ZrPu2Rb2Te6 in No. 12
functional: r²SCAN+rVV10
electron mass (along b): 23 m_e

NiCo4Rh3 in No. 6
functional: SevenNet-l3i5 (machine-learned potential)
shear modulus (Hill average): 78.37 GPa
Young's modulus (Hill average): 211.5 GPa
Poisson's ratio (Hill average): 0.349
longitudinal speed of sound in a polycrystal: 5.750 km/s
transverse speed of sound in a polycrystal: 2.767 km/s
elastic Debye temperature: 402.0 K

Zn4Pt4Ca3 in No. 71
functional: r2SCAN
energy of formation: -0.80 eV/atom

Fe2As2O7 in No. 12
functional: PBEsol
energy of formation: -1.12 eV/atom